DFT results

Calculations on P-3m1 MgBr2(0001) on C2/m In2Ge2O7(010) with r²SCAN+rVV10 yield an interfacial work of separation of 0.328 J/m2, a shortest interatomic distance across the interface of 2.90 Å and an interface dipole potential step ΔV of -0.628 eV.

Calculations on a film of Cu (001) on SrF2 (111) with r²SCAN+rVV10 (remark: this method failed a lab check: a work of adhesion's change between two substrates) yield an interfacial work of separation of 0.49 J/m2, an adhesion work (no more than twice the surface energy of the metal) of 0.49 J/m2 and a contact angle of 139 °.